DFT results

W4Ag in I4/mmm was studied in EAM (force field) (remark: doubtful: it relaxed to a cell whose proportions differ from the given one's by over 8%), where its volume of the conventional unit cell (10 atoms) equals 163.9 Å³.